DFT results

| Formula | Space group | Functional | Temperature coefficient of resistivity at 300 K [% per K] | 77 K resistivity [μΩ cm] | 300 K resistivity of a 8 nm line along the most conductive of the three axes [μΩ cm] | Electronic mean free path λ at T = 300 K weighted by contribution to the current [nm] | Drude relaxation time at 300 K [fs] | Electronic thermal conductivity from the Wiedemann–Franz law at 300 K [W/(m K)] |
|---|---|---|---|---|---|---|---|---|
| Ti3NbN4 | Pm-3m | r2SCAN | 0.39 | 3.2 | 30 | 2.3 | 2.7 | 28 |